Simulation summary

When NdRhSi3 [I4mm] is calculated with v2-sregTM (remark: other calculations of this phase find no net moment), the magnetic moment per formula unit is 3.15 μB.

When Na2NiBr5 [I4mm] is calculated with PBE0 (remark: another spin order may be lower), the net magnetic moment per f.u. is 1.00 μ_B.

When CdMn$_{2}$ZrO$_{6}$ [R3] is calculated with DFT (LDA) (remark: another spin order may be lower), the magnetic moment is 8.0 μB/formula unit.

We ran DFT (r2SCAN) on Y$_{2}$Pd$_{5}$Zn$_{5}$ [Pmmm] and found that its net moment is 0.00 μB/formula unit.

When Cs2CoSiO4 [Cmc21] is calculated with r2SCAN+U, the total spin moment is 0.00 μB/formula unit.

When TlSnF3 [Cc] is calculated with r2SCAN+rVV10, the net moment is 0.00 μB/formula unit.

We ran r2SCAN+rVV10 on CoNi [Fd$\bar{3}$m] and found that its total spin moment per formula unit is 2.53 μB.

When Ca2Ga2O5 [Pbca] is calculated with hybrid DFT (HSE06), the net magnetic moment is 0.00 μB per formula unit.

When MgNb$_{2}$N$_{4}$ [I$\bar{4}$2d] is calculated with DFT (r2SCAN), the magnetic moment per formula unit is 0.00 μB.

We ran DFT (r2SCAN) on Tb$_{2}$Se$_{3}$ [Fddd] (remark: 4f moments left out) and found that its magnetic moment is 0.00 μB/formula unit.

We ran r2SCAN+U+rVV10 on KTl$_{2}$CuCl$_{5}$ [I4cm] and found that its magnetic moment per formula unit is 0.00 μB.

We ran DFT (r2SCAN) on Co1 O4 Re1 [Cmmm, #65] and found that its total spin moment per formula unit is 0.00 μB.

When Sr$_{2}$Cu(PO$_{4}$)$_{2}$ [C2/m] is calculated with DFT (r2SCAN), the magnetic moment is 0.00 μB/formula unit.

We ran DFT (r2SCAN) on Y$_{3}$Sc$_{2}$ [C2/c] and found that its total spin moment per formula unit is 3.4 μB.

We ran DFT (r2SCAN) on Hg6Sb2OF12 [P1] and found that its total spin moment is 0.00 μB per formula unit.

We ran r2SCAN0 on tetragonal YOF [P4/nmm] and found that its magnetic moment per formula unit is 0.00 μB.

When KBiF6 [R-3] is calculated with PBE0, the magnetic moment is 0.00 μB/formula unit.

We ran hybrid DFT (HSE06) on Sr2(VO)3(SeO3)5 [Pnma] (remark: in its own antiferromagnetic order) and found that its net moment is 0.00 μB/formula unit.

When CoAu$_{2}$AlO$_{4}$ [P2/m] is calculated with DFT (r2SCAN), the net magnetic moment is 0.00 μB per formula unit.

We ran HSEsol on Co5Pt4Ni [Pmmm] and found that its net moment is 12.86 μB/formula unit.

We ran r2SCAN+U on SrFe2(SeO3)4 [P2/m] and found that its net moment per formula unit is 0.00 μB.

We ran DFT (r2SCAN) on ScSi2O6 [P-1] (remark: the magnetic order is undecided) and found that its net moment is 0.50 μB/formula unit.

We ran DFT (PBE) on BaCu$_{2}$TiS$_{4}$ [Pma2] and found that its net magnetic moment is 0.00 μB/formula unit.

When Pt$_{2}$FePd$_{5}$ [I4/mmm] is calculated with vdW-DF-cx (remark: another spin order may be lower), the total spin moment is 5.03 μB/formula unit.

When CaLaBiO$_{2}$F$_{4}$ [P3m1] is calculated with PBE0, the total spin moment is 0.00 μB/formula unit.

When GeOF$_{2}$ [P3$_{1}$21] is calculated with hybrid DFT (HSE06), the total magnetic moment is 0.00 μB per formula unit.

We ran r2SCAN+rVV10 on LaThBeSi$_{3}$ [Pmm2] and found that its net magnetic moment is 0.00 μB/formula unit.

We ran DFT (PBEsol) on InNiO$_{3}$ [Pnma] and found that its magnetic moment per formula unit is 0.69 μB.

We ran hybrid DFT (HSE06) on KFeO2 [P3121] and found that its magnetic moment is 0.00 μB/formula unit.

We ran DFT (r2SCAN) on Tm$_{6}$RuO$_{12}$ [R$\bar{3}$] (remark: 4f moments left out; the magnetic order is undecided) and found that its total spin moment is 2.00 μB per formula unit.

We ran DFT (PBE) on Ti$_{2}$Co$_{3}$AlSn [R3m] and found that its magnetic moment per formula unit is 0.00 μB.

When LaN$_{2}$ [C2/c] is calculated with hybrid DFT (HSE06), the total magnetic moment is 0.00 μB per formula unit.